Simulation summary

At the SevenNet-l3i5 (machine-learned potential) level, Mg4Pd6SbAs (C2/m) shows a formation energy per atom of -0.64 eV per atom. At the PET-MAD-S 1.6+D3(BJ) (machine-learned potential) level, AcGaF₆ (R3̄m, No. 166) shows a formation energy per atom of -3.76 eV per atom. According to r2SCAN+U+rVV10, CsCr(NH₃)₆(ClO₄)₂Cl₂ (R3̄, No. 148) has an effective density of states in the valence band at 300 K of 1.2e+21 cm⁻³, a VB1–VB2 splitting in the spin channel of the VBM of 0.00 eV and a splitting between the highest spin-up and highest spin-down valence states of 0.19 eV. At the r²SCAN level, ordered In₀.₅Al₁.₅NAs (R3m, No. 160) shows a calculated band gap of 0.00 eV. According to OFR2, Pb₃Ge₂S₃Se₂ (R3m, No. 160) has a reciprocal of the direction-averaged inverse hole effective mass of 0.144 m₀. At the LDA (VWN) level, Si₂H₂Cl₄ (P2₁/c, No. 14) (at p = 2 GPa) shows a calculated band gap of 4.13 eV. According to r²SCAN, wurtz-stannite Cu₂HgSiSe₄ (at 300 kelvin) has a heat-carrier mean free path (median) of 64 nm, a median group velocity of heat-carrying phonons of 1.7 km s⁻¹ and a κ-weighted median phonon relaxation time of 37 ps. According to r2SCAN+rVV10, a TaRu(110) [P4/mmm]/BN(0001) [P6₃/mmc] junction (remark: this method failed a lab check: work of separation) has an ideal work of separation of 0.708 J/m2. According to r²SCAN, V₄CuAlC₂ (P6̄m2, No. 187) has a plasma frequency of 2.97 eV, a Fermi velocity v_F (rms) of 2.57 ×10⁵ m/s, a resistivity–mean free path product (ρλ) of 15.2 ×10⁻¹⁶ Ω m², a lowest Drude plasma frequency of 1.98 eV, a max. plasma freq. of 3.35 eV and an electrical resistivity times electron mean free path (ρ·λ) for transport along the best axis of 11.6 ×10⁻¹⁶ Ω m². At the r²SCAN level, Mg₈ZnN₆ (P6₃/mcm, No. 193) shows a modulus of elasticity in shear of 78.6 GPa, an E-modulus of 194 GPa, a transverse contraction ratio of 0.23, a theoretical density of 3.07 g/cm³, a K of 120 GPa and a universal anisotropy index A^U of 0.12. At the HSE level, Cs₂Cu₃PdF₁₂ (R3̄m, No. 166) shows a calculated band gap of 2.99 eV. According to r2SCAN+U, BaTm2NiO5 (Pnma) has a K/μ of 1.86, a longitudinal sound velocity v_L of 5.45 km s⁻¹, a v_t of 3.05 km s⁻¹, an average sound velocity of 3.40 km s⁻¹, a Debye temperature T_D of 429 K and a minimum lattice thermal conductivity of 1.2 W/m-K.